Simulation summary

Within DFT-r2SCAN, Sr2BN2I [P21/m] (at 600 K) is found to have a median lifetime of phonons carrying heat along the worst-conducting direction of 6.2 ps.